Calculated properties

crystal  space group  theory  remark  result
orthorhombic ZrNaCsF₆  #36  r2SCAN  -  magnetic moment 0.00 μB/formula unit
orthorhombic PdRb₂Te  #63  HSE06  -  magnetic moment 0.00 μB per formula unit
monoclinic MnGeSSe  #6  rev-vdW-DF2  another spin order may be lower  total spin moment 4.85 μB per formula unit
benavidesite (MnPb₄Sb₆S₁₄)  -  r2SCAN  -  net magnetic moment 0.00 μB per formula unit
zircon-type CrTmO₄  -  PBE  4f moments left out  total magnetization per formula unit 1.00 μB
monoclinic Mn₃ZrLi₂O₈  #9  PBE+U  -  total magnetization per formula unit 0.00 μB
trigonal Ta₂LiS₄  #164  r2SCAN+rVV10  -  net moment per formula unit 0.00 μB
monoclinic Fr₅SbTe₄  #8  r2SCAN+D4  -  total spin moment 0.00 μB per formula unit
CoPt5  P-62m  MS-B86bl  another spin order may be lower  total spin moment 4.23 μB per formula unit
Co5Pt4H  I-4m2  r2SCAN  -  magnetic moment per formula unit 11.21 μB
hexagonal Sn₃Hf₅C  #193  r2SCAN  -  net magnetic moment 0.00 μB/formula unit
rhombohedral PdMo₂Te₃Se₃  #146  r2SCAN+rVV10  another spin order may be lower  magnetic moment per formula unit 4.00 μB